Within DFT-r2SCAN, In$_4$HgSeTeS (space group Pm) ((2+2) SL) is found to have a ρ$_{calc}$ of 6.988 g/cc, an avg. NN distance r$_{NN}$ of 2.860 angstrom, an a of 7.393 angstrom, a b-axis length of 4.113 angstrom, a c lattice constant of 14.24 angstrom and a β angle of the conventional unit cell of 99.46 °.
The 121Sb Mössbauer spectrum of PtCuSb (space group Cmce) was studied in DFT-r2SCAN, where its isomer shift (IS) at the Sb site relative to InSb equals -0.42 mm/s, its Sb Mössbauer quadrupole coupling constant e²qQ equals -3.57 mm/s, its principal component of the electric field gradient at the antimony site equals 8.14 ×10²¹ V/m² and its electric field gradient asymmetry η at the antimony nucleus equals 0.72.